DFT results

crystal  space group  system  method  result  lab value
Ni-Zn-Al compound Ni4ZnAl  C2/m  (100) slab, 3.8 Å thin film  PBEsol+DMFT  electronic heat capacity coefficient γ 34.902 mJ/(mol K²)  -
Ti-Ta-Pt compound TiTa5Pt2  P-4m2  -  r2SCAN meta-GGA  energy above hull 0.0 meV/atom; cohesive energy 7.50 eV/atom; states at Fermi level 0.70 per eV per atom; unenhanced Sommerfeld coefficient 13.12 mJ/(mol K²); density 16.44 g/cm³; formation energy with spin-orbit coupling -0.543 eV/atom  -
dysprosium copper sulfide DyCuS2  Pnma  -  r2SCAN meta-GGA  isochoric heat capacity (50 K) 32.4 J/(mol K); isochoric heat capacity (100 K) 60.8 J/(mol K); isochoric heat capacity (200 K) 85.6 J/(mol K); isochoric heat capacity (298 K) 92.8 J/(mol K); isochoric heat capacity (600 K) 98.0 J/(mol K); isochoric heat capacity (1000 K) 99.2 J/(mol K)  -
Ti-Co-Rh compound TiCo2Rh  P4/mmm  -  r2SCAN meta-GGA  energy above hull 48 meV/atom; cohesive energy 5.27 eV/atom; states at Fermi level 0.55 per eV per atom; unenhanced Sommerfeld coefficient 5.16 mJ/(mol K²); density 8.77 g/cm³  -
HfNb2N  P4/nmm  -  PBEsol+DMFT  electronic heat capacity coefficient γ 6.988 mJ/(mol K²)  -
RhIn6  P4/mmm  -  r2SCAN meta-GGA  energy above hull 82 meV/atom; cohesive energy 2.98 eV/atom; states at Fermi level 0.43 per eV per atom; unenhanced Sommerfeld coefficient 7.00 mJ/(mol K²); density 7.84 g/cm³  -
rutile-type nickelous fluoride (NiF2)  -  -  r²SCAN+U  vibrational entropy (50 K) 3.0 J/(mol K); vibrational entropy (100 K) 14.1 J/(mol K); vibrational entropy (200 K) 41.7 J/(mol K); vibrational entropy (298 K) 64.5 J/(mol K); vibrational entropy (600 K) 111.9 J/(mol K); vibrational entropy (1000 K) 148.8 J/(mol K)  standard entropy = 73.6 J/(mol K) (298 K)
vanadium copper silicide VCuSi2  P4/nmm  -  r2SCAN meta-GGA  energy above hull 32 meV/atom; cohesive energy 4.80 eV/atom; states at Fermi level 0.18 per eV per atom; unenhanced Sommerfeld coefficient 1.64 mJ/(mol K²); density 5.66 g/cm³  -
Ni-Pd-Zn compound Ni2PdZn4  I4/mmm  -  r2SCAN meta-GGA  energy above hull 75 meV/atom; cohesive energy 3.02 eV/atom; states at Fermi level 0.35 per eV per atom; unenhanced Sommerfeld coefficient 5.81 mJ/(mol K²); density 8.37 g/cm³  -
palladium gold tin antimonide Pd3AuSn2Sb6  R-3  -  PBEsol+DMFT  electronic heat capacity coefficient γ 13.08 mJ/(mol K²)  -
yttrium palladium germanide YPd4Ge12  Im-3  -  r2SCAN meta-GGA  energy above hull 149 meV/atom; cohesive energy 4.14 eV/atom; states at Fermi level 0.53 per eV per atom; unenhanced Sommerfeld coefficient 21.2 mJ/(mol K²); density 7.18 g/cm³  -
Mg-Ag-Ga compound Mg2Ag5Ga  Pbam  -  r2SCAN meta-GGA  energy above hull 10 meV/atom; cohesive energy 2.69 eV/atom; states at Fermi level 0.27 per eV per atom; unenhanced Sommerfeld coefficient 5.12 mJ/(mol K²); density 7.90 g/cm³  -
Nb-Mn-Au compound NbMnAu2  P4/mmm  -  r2SCAN meta-GGA  energy above hull 67 meV/atom; cohesive energy 4.33 eV/atom; states at Fermi level 0.55 per eV per atom; unenhanced Sommerfeld coefficient 5.16 mJ/(mol K²); density 13.37 g/cm³; formation energy with spin-orbit coupling -0.236 eV/atom  -
V2CAs  P63/mmc  -  r2SCAN meta-GGA  vibrational entropy (50 K) 2.4 J/(mol K); vibrational entropy (100 K) 15.6 J/(mol K); vibrational entropy (200 K) 50.4 J/(mol K); vibrational entropy (298 K) 79.6 J/(mol K); vibrational entropy (600 K) 141.2 J/(mol K); vibrational entropy (1000 K) 190.4 J/(mol K)  -
silver palladium selenide AgPd5Se8  F-43m  -  r2SCAN meta-GGA  energy above hull 39 meV/atom; cohesive energy 3.41 eV/atom; states at Fermi level 0.45 per eV per atom; unenhanced Sommerfeld coefficient 14.8 mJ/(mol K²); density 7.00 g/cm³  -
Au3NbTe4  P-43m  -  r²SCAN+rVV10  isochoric heat capacity (50 K) 98.4 J/(mol K); isochoric heat capacity (100 K) 156.0 J/(mol K); isochoric heat capacity (200 K) 186.4 J/(mol K); isochoric heat capacity (298 K) 193.6 J/(mol K); isochoric heat capacity (600 K) 197.6 J/(mol K); isochoric heat capacity (1000 K) 199.2 J/(mol K)  -